| formula | symmetry | system | theory | result | experimental value |
|---|---|---|---|---|---|
| Cu2WS5 | C2/m, #12 | - | PBEsol+DMFT | electronic heat capacity coefficient γ 7.720 mJ/(mol K²) | - |
| CaLa2Rh4Sn3 | P-4m2, #115 | - | DFT-r2SCAN | energy above hull 66 meV/atom; cohesive energy 4.91 eV/atom; states at Fermi level 0.66 per eV per atom; unenhanced Sommerfeld coefficient 15.5 mJ/(mol K²); density 8.07 g/cm³; formation energy with spin-orbit coupling -0.758 eV/atom | - |
| RbNH2SO3 | Pbca, #61 | - | DFT-r2SCAN | vibrational entropy (50 K) 24.0 J/(mol K); vibrational entropy (100 K) 60.8 J/(mol K); vibrational entropy (200 K) 114.4 J/(mol K); vibrational entropy (298 K) 155.2 J/(mol K); vibrational entropy (600 K) 248.0 J/(mol K); vibrational entropy (1000 K) 330.4 J/(mol K) | - |
| Sc4Co2Au | R-3m, #166 | - | PBEsol+DMFT | electronic heat capacity coefficient γ 8.827 mJ/(mol K²) | - |
| HfVSe2Te2 | P2/m, #10 | using the HfZrSe2Te2 cell parameters | PBEsol+DMFT | electronic heat capacity coefficient γ 57.972 mJ/(mol K²) | - |
| Ba2PdCu | R3m, #160 | - | r²SCAN+rVV10 | energy above hull 14 meV/atom; cohesive energy 3.55 eV/atom; states at Fermi level 0.96 per eV per atom; unenhanced Sommerfeld coefficient 9.08 mJ/(mol K²); density 5.11 g/cm³ | - |
| L21 TbPd2Sn | - | (1 1 0) facet, 4.7 Å slab | PBEsol+DMFT | electronic heat capacity coefficient γ 5.116 mJ/(mol K²) | - |
| Hf2FeZn | P4/mmm, #123 | - | DFT-r2SCAN | energy above hull 27 meV/atom; cohesive energy 4.92 eV/atom; states at Fermi level 0.57 per eV per atom; unenhanced Sommerfeld coefficient 5.36 mJ/(mol K²); density 11.76 g/cm³; formation energy with spin-orbit coupling -0.212 eV/atom | - |
| HfZr2C3 | P-3m1, #164 | - | DFT-r2SCAN | vibrational entropy (50 K) 4.2 J/(mol K); vibrational entropy (100 K) 22.2 J/(mol K); vibrational entropy (200 K) 67.2 J/(mol K); vibrational entropy (298 K) 107.4 J/(mol K); vibrational entropy (600 K) 196.8 J/(mol K); vibrational entropy (1000 K) 269.4 J/(mol K) | - |
| Pd3Al | Pm-3m, #221 | - | PBEsol+DMFT | electronic heat capacity coefficient γ 5.980 mJ/(mol K²) | - |
| Ti4V | P-1, #2 | - | DFT-r2SCAN | energy above hull 76 meV/atom; cohesive energy 4.61 eV/atom; states at Fermi level 1.07 per eV per atom; unenhanced Sommerfeld coefficient 12.65 mJ/(mol K²); density 4.80 g/cm³ | V0.2Ti0.8 (alloy, bcc, Im-3m): Sommerfeld coefficient = 6.9 mJ/(mol K²) (normal state) |
| BiTeSe3 | P2_1/m, #11 | - | r²SCAN+rVV10 | energy above hull 127 meV/atom; cohesive energy 2.73 eV/atom; states at Fermi level 0.30 per eV per atom; unenhanced Sommerfeld coefficient 3.50 mJ/(mol K²); density 6.12 g/cm³; formation energy with spin-orbit coupling -0.051 eV/atom | - |